Simulation summary

germanium diphosphide (No. 55), substitutional Se on the P site, 4g site at (0.16, 0.3, 0), under growth conditions most favorable to the defect / r2SCAN+rVV10 with HSE06 band edges (remark: further charges may be stable) / formation energy with Fermi level in mid gap 0.63 eV